First-principles data

1. Heusler Fe2MnSi: r2SCAN meta-GGA total magnetic moment per atom 0.0 μB per atom [experiment: saturation moment per atom 0.583 μB (L2_1)]
2. MgMnN2 (R-3m): r2SCAN meta-GGA Mg RMS displacement per axis at 298 K 0.062 Å, Mn RMS displacement per axis at 298 K 0.051 Å, N RMS displacement per axis at 298 K 0.058 Å
3. Pt2AgB (R3m): HSE06 hybrid DFT DOS within ~0.2 eV of E_F 0.192 states/eV per atom, average Fermi velocity 8.196 10⁵ m/s
4. pseudobrookite-type Sc2TiO5: r2SCAN meta-GGA ε_∞ 4.44, frequency of the lowest Γ-point optical mode 103 cm-1, ω_max(Γ) with LO–TO splitting 862 cm-1
5. Al2B6N5P3 (P3m1), -3% (0001) biaxial strain: r2SCAN meta-GGA E_strain 30.34 meV/atom, mean in-plane stress (negative in compression) -17.65 GPa
6. InGaN2 (I-42d), Ga-site Si (Si_Ga), in equilibrium with the competing phases the host would decompose into: r2SCAN with HSE06 band edges (remark: Its formation energy is below zero at every Fermi level, so either the crystal takes up this defect in bulk, or a competing phase that would limit it isn't listed) formation energy for E_F in the middle of the band gap -1.03 eV
7. VWCr14 (Cmmm): r2SCAN + SOC magnetocrystalline anisotropy energy per unit volume 0.45 MJ/m³, E_MAE 0.040 meV per magnetic atom
8. a-Ti0.48Ta0.25Hf0.07Te0.2O2.125: r2SCAN+rVV10 (remark: a learned potential made the glass) mean Born effective charge of hafnium 5.45 e, mean Born effective charge of oxygen -2.46 e, mean Born effective charge of tantalum 6.39 e, mean Born effective charge of tellurium 4.31 e, mean Born effective charge of titanium 5.00 e
9. Pt4In (I4/m): r2SCAN meta-GGA formation enthalpy -0.3 eV/atom
10. Ni2Co(PO4)2 (P21), at T = 300 K: r2SCAN+U lattice thermal conductivity along the a axis within a single 100 nm grain 3.4 W/(m·K), b-axis κ_ph within one 100 nm crystallite 5.2 W/(m·K), c-axis lattice thermal conductivity of a single 100 nm grain 3.5 W/(m·K)
11. AgCu(NH3)4(SCN)3 (C2/m): r2SCAN+rVV10 occupation n_4d per Ag atom 9.9, VBM-referenced center of mass of the occupied Ag 4d partial DOS -2.82 eV, occupation n_3d per Cu atom 9.3, VBM-referenced center of mass of the occupied Cu 3d partial DOS -2.20 eV, occupation n_2p per C atom 2.1, VBM-referenced center of mass of the occupied C 2p partial DOS -4.56 eV
12. CrGeOS (Amm2): r2SCAN+rVV10 average volume per atom 16 Å3/atom
13. FeTiSnO6 (P42nm): r2SCAN+U+rVV10 total magnetic moment per atom 0.4 μB per atom
14. Ti3Mo4 (I4/mmm), under an applied pressure of 10 GPa: DFT-LDA DOS within ~0.2 eV of E_F 1.047 states/eV per atom
15. vacancy-ordered double perovskite Cs2WCl6 (Fm-3m): r2SCAN+U+rVV10 F_vib including zero-point energy at 50 K 25 meV/atom, F_vib including zero-point energy at 100 K 18 meV/atom, F_vib including zero-point energy at 200 K -8 meV/atom, F_vib including zero-point energy at 298 K -45 meV/atom, F_vib including zero-point energy at 600 K -201 meV/atom, F_vib including zero-point energy at 1000 K -469 meV/atom
16. Sr2GaO3Br (P4/nmm), under an applied pressure of 9 GPa: GGA-PBEsol directional harmonic mean hole mass ⟨1/m_h*⟩⁻¹ 1.452 mₑ
17. a-Si–C–N–H (21 at.% Si, 45 at.% C, 26 at.% N and 8 at.% H, density 2.887 g/cm³): r2SCAN+rVV10 (remark: a learned potential made the glass; the alloy has partly unmixed) pressure in the simulation cell 7.5 GPa
18. Ti3Ni2Ir (Cmmm): r2SCAN meta-GGA occupation n_3d per Ti atom 2.9, band center ε_3d − E_F of occupied Ti states -2.44 eV, occupation n_3d per Ni atom 8.8, band center ε_3d − E_F of occupied Ni states -2.43 eV, occupation n_5d per Ir atom 7.9, band center ε_5d − E_F of occupied Ir states -3.90 eV
19. SiSn (P4122): HSE06 hybrid DFT formation enthalpy 0.2 eV/atom
20. CmPoBr (P4/nmm): r2SCAN+rVV10 electron effective mass in the ab plane 0.29 mₑ, electron effective mass m_e* along the c direction 0.77 mₑ
21. α-NaFeO2-type SrHfN2 (R-3m), hole transport: r2SCAN + SOC (remark: The undoped crystal's own electrons and holes change the coefficient by 10 μV/K or more up to 10¹⁸ per cm³ at 600 K and up to 10¹⁹ at 900 K, and the second set's often at heavier doping and lower temperature too. Those values, of which some even have their sign reversed, hang on the gap, and on giving electrons and holes the same relaxation time. r2SCAN usually makes a gap too narrow. HSE06 gives these bands a gap of 1.13 eV) 600 K Seebeck coefficient when doped to 1e+18 carriers per cubic centimeter 501 μV K⁻¹, 600 K Seebeck coefficient when doped to 1e+19 carriers per cubic centimeter 367 μV K⁻¹, 600 K Seebeck coefficient when doped to 1e+20 carriers per cubic centimeter 197 μV K⁻¹, 600 K Seebeck coefficient when doped to 1e+21 carriers per cubic centimeter 98 μV K⁻¹
22. Al3BN4 (R3m): r2SCAN meta-GGA directional harmonic mean hole mass ⟨1/m_h*⟩⁻¹ 0.700 mₑ
23. Nb2Mn21B6 (Fm-3m): r2SCAN meta-GGA formation enthalpy -0.2 eV/atom
24. Sc(0001) deposited on Co2Si-structured Ni2Si(100): r2SCAN+rVV10 metal–substrate distance 1.54 Å
25. La4Ga2O9 (P21/c): r2SCAN meta-GGA G 49.2 GPa, elastic modulus (E) 129 GPa, transverse contraction ratio 0.31, ρ 5.68 g/cc, hydrostatic bulk modulus 115 GPa, A^U 0.07
26. Ba3Tb2O5Cl2 (I4/mmm): r2SCAN meta-GGA (remark: 4f levels left out) energy above the convex hull 6 meV/atom, ρ 5.93 g/cc
27. Sc2MnRh9 (P4/mmm): r2SCAN meta-GGA plasma energy 3.88 eV, RMS Fermi velocity 3.30 ×10⁵ m/s, resistivity–mean free path product (ρλ) 12.4 ×10⁻¹⁶ Ω m², ω_p,min 3.71 eV, largest principal plasma frequency 3.96 eV, figure of merit ρλ along the optimal transport axis 12.1 ×10⁻¹⁶ Ω m²
28. Sr2CeTcO6 (P21/c): r2SCAN meta-GGA occupation n_5d per Ce atom 1.5, VBM-referenced center of mass of the occupied Ce 5d partial DOS -4.17 eV, occupation n_4f per Ce atom 1.0, VBM-referenced center of mass of the occupied Ce 4f partial DOS -2.54 eV, occupation n_4d per Tc atom 4.7, VBM-referenced center of mass of the occupied Tc 4d partial DOS -3.48 eV
29. BiAlSe2 (R-3m): r2SCAN+rVV10 PDOS(E_F) of bismuth 6s orbitals per eV per atom of Bi 0.017, PDOS(E_F) of bismuth 6p orbitals per eV per atom of Bi 0.43, PDOS(E_F) of aluminum 3p orbitals per eV per atom of Al 0.007, PDOS(E_F) of selenium 4p orbitals per eV per atom of Se 0.015
30. α-MgH2 (P42/mnm), under an applied pressure of 3 GPa: PET-OMAD-S (machine-learned potential) lowest optical phonon frequency at Γ (imaginary shown as negative) -134.6 cm-1
31. LaYPd4Sn2 (R-3m): r2SCAN meta-GGA PDOS(E_F) of lanthanum 5d orbitals per eV per atom of La 0.80, PDOS(E_F) of lanthanum 4f orbitals per eV per atom of La 0.066, PDOS(E_F) of yttrium 4d orbitals per eV per atom of Y 0.53, PDOS(E_F) of palladium 4d orbitals per eV per atom of Pd 0.28, PDOS(E_F) of tin 5s orbitals per eV per atom of Sn 0.025, PDOS(E_F) of tin 5p orbitals per eV per atom of Sn 0.66
32. KBaInF6 (P-31c): r2SCAN shifted to the HSE06 gap refractive index at 589 nm (E ⊥ c) 1.46, c-axis refractive index at 589 nm 1.43